{"formula": "BiTaO4", "sg": "Pnna", "case": "Sn on Bi's site", "xc": "r²SCAN with HSE06 band edges", "remark": "further charges may be stable", "photoluminescence linewidth at 300 K for recombination of a conduction-band electron with the defect in charge state 0 [eV]": 0.63}
{"formula": "AgCd2AlS4", "sg": "I-42m", "case": "N-on-S substitution", "xc": "r²SCAN with HSE06 band edges", "photoluminescence linewidth at 300 K for recombination of a conduction-band electron with the defect in charge state 0 [eV]": 0.27}
{"formula": "Cu2CdGeTe3S", "sg": "Cm", "case": "Co-on-Cu substitution", "xc": "r²SCAN+rVV10 with HSE06 band edges", "remark": "further charges may be stable", "photoluminescence linewidth at 300 K for recombination of a conduction-band electron with the defect in charge state +1 [eV]": 0.20}
{"formula": "wolframite-type scandium tantalate", "case": "Co-on-Sc substitution", "xc": "r²SCAN with HSE06 band edges", "photoluminescence linewidth at 300 K for recombination of a conduction-band electron with the defect in charge state 0 [eV]": 0.59}